Simulation summary

When trigonal AgCuSnF6 (space group P-31c) is calculated with DFT (r2SCAN), the total magnetic moment per formula unit is 0.06 μB.
When tetragonal Ni3Ir5 (space group P-4m2) is calculated with DFT (r2SCAN), the total magnetic moment per formula unit is 0.00 μB.
When CoNi5Pt2 (space group C2/m) is calculated with DFT (r2SCAN), the total magnetic moment per formula unit is 6.6 μB.
We ran DFT (PBEsol) on NaRhSn (space group Pnma) and found that its total magnetic moment per formula unit is 0.00 μB.
We ran DFT (r2SCAN) on RbTlZrCl6 (space group F-43m) and found that its total magnetic moment per formula unit is 0.00 μB.
We ran DFT (r2SCAN) on CsScH2As2O8 (space group P-1) and found that its total magnetic moment per formula unit is 0.00 μB.
When KTaF6 (space group Fm-3m) is calculated with hybrid DFT (HSE06), the total magnetic moment per formula unit is 0.00 μB.
When orthorhombic Mn2Fe2PdPt5Ni6 (space group Fmm2) is calculated with SOGGA11 (remark: another spin order may be lower), the total magnetic moment per formula unit is 18.48 μB.
When tetragonal bismuth ferrite is calculated with DFT (PBEsol) (remark: not the ground state), the total magnetic moment per formula unit is 4.70 μB.
When orthorhombic cadmium hydroxide (space group Pna2_1) is calculated with r2SCAN+D4, the total magnetic moment per formula unit is 0.00 μB.
When monoclinic RbH2IBr2 (space group Cm) is calculated with DFT (r2SCAN), the total magnetic moment per formula unit is 0.00 μB.
We ran PBEsol+SOC on rhombohedral NaFeO3 (space group R-3) and found that its total magnetic moment per formula unit is 0.00 μB.